Computed values

* ordered Zn$_{0.75}$Cd$_{0.25}$Se (P$\bar{4}$3m, #215): MS2 (remark: doubtful: it includes the strain energy of another functional's geometry) energy of mixing ΔE$_{mix}$ (reference states: ZnSe and CdSe, both in space group F$\bar{4}$3m) 13.39 meV per atom